Q: What does r²SCAN give for Ga3AlN4 (No. 6) (remark: without LO-TO splitting)?
A: The highest zone-center phonon frequency is 716 cm-1.

Q: What does r²SCAN give for ZrTi2Ga4 (No. 139)?
A: The electron phonon coupling lambda is 0.44, the three lowest branches share of lambda is 34 %, the superconducting temperature is 0.57 K, the superconducting temperature anisotropic is 0.69 K, the superconducting temperature by McMillan's formula is 0.67 K and the superconducting temperature by Allen and Dynes formula is 0.68 K.

Task: estimate the r²SCAN result for cubic Laves phase HfW2.
Answer: plasma energy 4.6 eV, root mean square Fermi speed 0.64 ×10⁶ m/s, states of both spins at Fermi level 0.36 per eV per atom, electron phonon coupling lambda 0.20, transport electron phonon coupling 0.20 and phonon energy below which half of the transport coupling lies 18 meV

Task: estimate the r2SCAN+rVV10 result for HCl (Cmc21).
Answer: switching barrier upper bound 67.7 meV/atom, polar well depth upper bound 67.7 meV/atom, ideal switching field upper bound 23.1 MV/cm and non-polar reference's energy above the crystal 67.7 meV/atom

Task: estimate the HSE06 result for BaSrAl4O8 (No. 162).
Answer: volume 13.6 Å³/atom

Task: estimate the r2SCAN+rVV10 result for C4H4F3LiO6S (No. 14).
Answer: bulk over shear modulus 2.18, longitudinal sound speed 3.35 km/s, transverse sound speed 1.79 km/s, mean sound speed 2.00 km/s, Debye temperature 269 K and minimum lattice thermal conductivity 0.79 W/(m K)

Task: estimate the r²SCAN result for Sr3GeO5 (No. 130) (at T = 600 K).
Answer: median free path (heat carriers) 3.7 nm, median speed (heat carriers) 2.2 km/s and median lifetime (heat carriers) 1.7 ps

Task: estimate the r²SCAN result for HfZrSi4 (No. 38).
Answer: states at the Fermi level 0.21 per eV per atom

Q: What does r2SCAN shifted to the HSE06 gap give for Li3Ag3P2S8 (No. 1)?
A: The refractive index at 589 nm (nearly perpendicular to the ac plane) is 2.32, the refractive index at 589 nm (at 4° from a) is 2.38 and the refractive index at 589 nm (along c) is 2.40.

Q: What does r2SCAN+U give for SrMn4O8 (No. 12)?
A: The mean Bader charge (Sr) is 1.70 e, the mean Bader charge (Mn) is 1.90 e and the mean Bader charge (O) is -1.16 e.

Q: What does r²SCAN give for Na3Mn2InSe6 (C2/m)?
A: The quadrupole coupling size (In) is 16.9 MHz and the highest NQR line (In) is 2.82 MHz.

Task: estimate the r2SCAN with HSE06 band edges result for a native O interstitial in fergusonite YNbO4 (No. 15).
Answer: zero phonon line (electron capture at charge -1) 2.71 eV, relaxation energy (electron capture at charge -1) 1.67 eV, emission peak if radiative (electron capture at charge -1) 1.04 eV and emission width at 300 K (electron capture at charge -1) 0.82 eV